Calculated properties

amorphous Ge42Se29Te29
functional: r2SCAN+rVV10
remark: a learned potential made the glass
electronic dielectric constant: 12.2
static dielectric constant: 21.9

amorphous N₅₁.₉Si₄₃.₄H₄.₇ (mass density 2.8 g cm⁻³)
functional: r2SCAN+rVV10
remark: a learned potential made the glass
electronic dielectric constant: 4.58
static dielectric constant: 9.02

amorphous (SnO₂)₀.₇₇₃(In₂O₃)₀.₁₇₈(Ga₂O₃)₀.₀₄₉
functional: r2SCAN+rVV10
remark: a learned potential made the glass
electronic dielectric constant: 4.33
static dielectric constant: 15.1

amorphous (Al₂O₃)₀.₃₆₆(ZrO₂)₀.₄₇₃(La₂O₃)₀.₁₆
functional: r2SCAN+rVV10
remark: a learned potential made the glass
electronic dielectric constant: 3.73
static dielectric constant: 16.8

amorphous (SnO₂)₀.₅₉₂(In₂O₃)₀.₂₁₈(Ga₂O₃)₀.₁₉
functional: r2SCAN+rVV10
remark: a learned potential made the glass
electronic dielectric constant: 4.19
static dielectric constant: 13.8

amorphous Hf63La37 oxide
functional: r2SCAN+rVV10
remark: a learned potential made the glass
electronic dielectric constant: 4.27
static dielectric constant: 23.0

amorphous (ZnO)₀.₅₇(SiO₂)₀.₂₂(SnO₂)₀.₂₁
functional: r2SCAN+rVV10
remark: a learned potential made the glass
electronic dielectric constant: 3.59
static dielectric constant: 11.3

amorphous (SiO₂)₀.₅₈₉(TiO₂)₀.₂₂₁(CaO)₀.₁₃₇(B₂O₃)₀.₀₅₃
functional: r2SCAN+rVV10
remark: a learned potential made the glass
electronic dielectric constant: 2.68
static dielectric constant: 6.95

amorphous Ta71Hf17Zr12 oxide
functional: r2SCAN+rVV10
remark: a learned potential made the glass
electronic dielectric constant: 4.36
static dielectric constant: 20.3

amorphous (Al₂O₃)₀.₅₈₄(Ta₂O₅)₀.₁₈₆(HfO₂)₀.₂₃
functional: r2SCAN+rVV10
remark: a learned potential made the glass
electronic dielectric constant: 3.47
static dielectric constant: 12.4

amorphous (SiO₂)₀.₅₈₅(Al₂O₃)₀.₁₇(ZrO₂)₀.₂₄₆
functional: r2SCAN+rVV10
remark: a learned potential made the glass
electronic dielectric constant: 2.82
static dielectric constant: 7.29

amorphous Si70Al15Sr15 oxide
functional: r2SCAN+rVV10
remark: a learned potential made the glass
electronic dielectric constant: 2.35
static dielectric constant: 5.74

amorphous Si₀.₉₃Al₀.₀₇O₀.₈₂₄N₀.₇₆₁
functional: r2SCAN+rVV10
remark: a learned potential made the glass
electronic dielectric constant: 3.07
static dielectric constant: 6.23

amorphous (HfO₂)₀.₈₁₉(Al₂O₃)₀.₀₆₄(TiO₂)₀.₁₁₇
functional: r2SCAN+rVV10
remark: a learned potential made the glass
electronic dielectric constant: 4.35
static dielectric constant: 19.0

amorphous Hf78Zr22 oxide
functional: r2SCAN+rVV10
remark: a learned potential made the glass
electronic dielectric constant: 4.48
static dielectric constant: 20.6

amorphous (SiO₂)₀.₆₇₅(La₂O₃)₀.₂₅(ZrO₂)₀.₀₇₅
functional: r2SCAN+rVV10
remark: a learned potential made the glass
electronic dielectric constant: 3.21
static dielectric constant: 13.1

amorphous (GeO₂)₀.₇₇(SiO₂)₀.₁₆(Bi₂O₃)₀.₀₇
functional: r2SCAN+rVV10
remark: a learned potential made the glass; the cells have voids
electronic dielectric constant: 2.76
static dielectric constant: 6.30

amorphous Al₀.₅Hf₀.₅O₀.₇N₀.₇
functional: r2SCAN+rVV10
remark: a learned potential made the glass
electronic dielectric constant: 4.78
static dielectric constant: 16.0

amorphous Si₀.₉B₀.₁O₀.₆₅₃N₀.₈₆₅
functional: r2SCAN+rVV10
remark: a learned potential made the glass
electronic dielectric constant: 3.29
static dielectric constant: 6.54

amorphous Nb33Al29Ti20Ge18 oxide
functional: r2SCAN+rVV10
remark: a learned potential made the glass
electronic dielectric constant: 3.98
static dielectric constant: 14.7

amorphous Ge₂₀Sb₂₂Se₄₃S₁₅ (at.%)
functional: r2SCAN+rVV10
remark: a learned potential made the glass
electronic dielectric constant: 8.93
static dielectric constant: 18.9

amorphous (Ta₂O₅)₀.₃₈₅(ZrO₂)₀.₄₆₂(La₂O₃)₀.₁₅₄
functional: r2SCAN+rVV10
remark: a learned potential made the glass
electronic dielectric constant: 4.38
static dielectric constant: 23.4

amorphous Hf59La41 oxynitride with 29% N
functional: r2SCAN+rVV10
remark: a learned potential made the glass
electronic dielectric constant: 5.06
static dielectric constant: 24.3

amorphous Ge₁₄Si₂₃Se₆₃ (at.%)
functional: r2SCAN+rVV10
remark: a learned potential made the glass
electronic dielectric constant: 5.39
static dielectric constant: 8.04

amorphous (Al₂O₃)₀.₃₈₉(ZrO₂)₀.₅₄₂(HfO₂)₀.₀₆₉
functional: r2SCAN+rVV10
remark: a learned potential made the glass
electronic dielectric constant: 3.64
static dielectric constant: 13.9

amorphous (Ta₂O₅)₀.₅₆₂(HfO₂)₀.₂₃₄(ZrO₂)₀.₂₀₃
functional: r2SCAN+rVV10
remark: a learned potential made the glass
electronic dielectric constant: 4.41
static dielectric constant: 20.9

amorphous Si₀.₇₆Al₀.₂₄O₁.₄₁₄N₀.₃₁
functional: r2SCAN+rVV10
remark: a learned potential made the glass
electronic dielectric constant: 2.57
static dielectric constant: 5.54

amorphous (Al₂O₃)₀.₄₃₁(SiO₂)₀.₄₆₂(La₂O₃)₀.₁₀₈
functional: r2SCAN+rVV10
remark: a learned potential made the glass
electronic dielectric constant: 2.88
static dielectric constant: 9.64

amorphous Zr47Al31Hf11Y11 oxide
functional: r2SCAN+rVV10
remark: a learned potential made the glass
electronic dielectric constant: 4.12
static dielectric constant: 19.6

amorphous Ge₁₄As₂₆S₆₀ (at.%)
functional: r2SCAN+rVV10
remark: a learned potential made the glass
electronic dielectric constant: 5.41
static dielectric constant: 7.96

amorphous Hf₀.₅₂Sc₀.₄₈O₀.₇₀₄N₀.₇₀₄
functional: r2SCAN+rVV10
remark: a learned potential made the glass
electronic dielectric constant: 5.95
static dielectric constant: 25.2

amorphous (SnO₂)₀.₇₅(Ga₂O₃)₀.₁₉(ZnO)₀.₀₆
functional: r2SCAN+rVV10
remark: a learned potential made the glass
electronic dielectric constant: 4.16
static dielectric constant: 14.5